DFT results

## MoGdSr₂O₆ [P2₁/c, #14]
r2SCAN+U results
average on-site harmonic force constant for strontium: 104 N/m
average on-site harmonic force constant for gadolinium: 245 N/m
average on-site harmonic force constant for molybdenum: 461 N/m
average on-site harmonic force constant for oxygen: 160 N/m

## FeRh3Ga2 [P4/mmm]
r²SCAN results
shortest Rh–Ga bond length: 2.58 Å
shortest Fe–Rh bond length: 2.60 Å

## AgLiCs₂Cl₄ [P4mm, #99]
r2SCAN+rVV10 shifted to the HSE06 gap results
static refractive index n(0): 1.70
high-frequency dielectric constant ε∞: 2.87
refractive index at 589 nm: 1.72
Δn(λ → ∞): 0.003
589 nm birefringence: 0.003
Abbe coefficient: 43

## (010) Ag₅YBa₂S₆ surface [C2/m, #12], Ag5YBa2S6 termination above Ag5YBa2S6, from the bulk band edges
r²SCAN results
surface ionization energy: 4.64 eV

## ZnRuTaO6 [P42nm]
r2SCAN shifted to the HSE06 gap results
static refractive index n(0): 2.59
high-frequency dielectric constant ε∞: 6.69
refractive index at 589 nm: 2.92
Δn(λ → ∞): 0.042
589 nm birefringence: 0.066
threshold energy for direct absorption of 1 per micrometer: 2.24 eV

## C9H13NO3S2 [Pmn21]
r2SCAN+rVV10 results
E_hull: 193 meV/atom
atomisation energy per atom: 4.52 eV/atom
ρ_calc: 1.60 g/cc

## SrPtP₂O₈ [C2/c, #15]
r²SCAN results
hole Fröhlich coupling constant: 5.79
average longitudinal optical (LO) phonon energy: 57 meV

## Cu₃SrP₂ [C2/m, #12]
r²SCAN results
Vzz(Sr): -1.57 ×10²¹ V/m²
asymmetry parameter of the electric field gradient at Sr: 0.47
absolute value of eQV_zz/h at the strontium nucleus: 11.6 MHz
frequency of the uppermost Sr NQR line: 1.90 MHz

## Cd2Mn2SSe3 [P1], +1.2% uniaxial strain along [001]
PBEsol results
net magnetic moment μ: 0.00 μB/atom

## columbite-type cadmium metavanadate
r²SCAN results
mh* (∥ a): 3.0 mₑ
m*h,∥c: 3.4 mₑ
mh* (∥ b): 10 mₑ

## (103) Al₂Pd₃Mg surface [P4/mmm, #123], Pd termination above MgPdAl₂
r²SCAN results
mean tensile surface stress (τ11 + τ22)/2: 2.5 N/m

## IrCsF₆ [R3̄m, #166]
HSEsol results
largest on-site spin moment: 1.383 μB

## ScZnAg₂F₇ [Imm2, #44], valence-band holes
HSE06 + SOC results
remark: The holes are so heavy that they may hop rather than move in bands, which the calculation assumes
highest power factor normalised by the relaxation time at room temperature: 4.4 ×10¹⁰ W/(m K² s)
highest power factor normalised by the relaxation time at 600 K: 3.4 ×10¹⁰ W/(m K² s)
highest power factor normalised by the relaxation time at 900 K: 2.6 ×10¹⁰ W/(m K² s)

## AlCuAg₂ [P4mm, #99]
PBEsol results
remark: without LO-TO splitting
highest Γ-point phonon frequency: 266 cm^-1

## AuBaSe₃ [P2₁/m, #11], conduction-band electrons
r2SCAN + SOC results
remark: The undoped crystal's own electrons and holes change the coefficient by 10 μV/K or more up to 10²¹ per cm³ at 300 K, up to 10²¹ at 600 K and up to 10²¹ at 900 K, and the second set's often at heavier doping and lower temperature too. Those values, of which some even have their sign reversed, hang on the overlap, and on giving electrons and holes the same relaxation time. r2SCAN can close a real gap. HSE06 gives these bands no gap
thermopower S with 1e+18 carriers/cm³ at 600 K: 1 uV/K
thermopower S with 1e+19 carriers/cm³ at 600 K: 1 uV/K
thermopower S with 1e+20 carriers/cm³ at 600 K: 2 uV/K
thermopower S with 1e+21 carriers/cm³ at 600 K: 6 uV/K

## junction between SrₓCa₁₋ₓTiO₃ (x = 0.5) and Ba₀.₅Pb₀.₅Zr₀.₂₅Ti₀.₇₅O₃ on a (001) GdScO₃ substrate
a dielectric-dependent hybrid + SOC results
remark: this method failed a lab check: barrier for electrons
conduction band step from Sr₀.₅Ca₀.₅TiO₃ to Ba₀.₅Pb₀.₅Zr₀.₂₅Ti₀.₇₅O₃: -0.305 eV